Formula & Space group & Theory & Remark & Enthalpy of formation [eV/atom] \\
\hline
hexagonal HfP$_{2}$ & P6/mmm & MACE-MPA-0 (machine-learned potential) & - & -0.2 \\
monoclinic RhCo & C2/m & DFT-LDA & doubtful: it includes the strain energy of another functional's geometry & 0.1 \\
trigonal TiCrN & P3m1 & PET-OMat-S (machine-learned potential) & - & -0.9 \\
orthorhombic LiLa$_{4}$CuO$_{8}$ & Cmmm & HSE & - & -2.8 \\
monoclinic Cs$_{3}$TlIn$_{2}$ & C2/m & GGA-PBE & - & -0.1 \\
tetragonal K$_{2}$CaH$_{2}$I$_{2}$ & I4/mmm & optB86b-vdW & - & -1.0 \\
triclinic SeOCl$_{2}$ & P$\bar{1}$ & r²SCAN+D4 & - & -0.6 \\
monoclinic Ac$_{2}$CdO$_{4}$ & P2$_{1}$/c & r²SCAN & - & -2.9 \\
tetragonal MgRuRhH$_{5}$ & P4mm & r²SCAN & - & -0.1 \\
tetragonal TaMo$_{2}$ & I4/mmm & GGA-PBE & - & -0.2 \\
tetragonal Sc$_{2}$Ir$_{3}$Cu$_{6}$Zn$_{6}$ & I4/mmm & r²SCAN & - & -0.3 \\
NaAuF4 & I4/mcm & r²SCAN & - & -1.9 \\
triclinic SbCl$_{5}$·H$_{2}$O & P1 & r²SCAN+D4 & - & -0.8 \\
MgNi2H6 & Fd-3m & r²SCAN & - & 0.1 \\
BaSrZrO4 & I4mm & r²SCAN & - & -3.4 \\
Y3CuAu2 & P-3m1 & GGA-PBEsol & - & -0.7 \\
rhombohedral ordered Mg$_{0.625}$Zn$_{0.375}$S & R3m & MACE-MPA-0 (machine-learned potential) & - & -1.0 \\
Li2Mn3O4 & R-3m & r²SCAN & - & -1.9 \\
monoclinic WMo$_{2}$Te$_{6}$ & Cm & HSE06+D3 & - & -0.3 \\
Ga2Si4O11 & P1 & r²SCAN & - & -2.7 \\
orthorhombic Pd$_{2}$PbBi & Cmc2$_{1}$ & r²SCAN & - & -0.3 \\
rhombohedral K$_{2}$Na$_{7}$Ca$_{3}$O$_{4}$ & R$\bar{3}$m & r²SCAN & - & -1.4 \\
KPS2 & Pnma & HSE06+D3 & - & -0.8 \\
GaBr & Cmcm & r²SCAN+rVV10 & - & -0.5 \\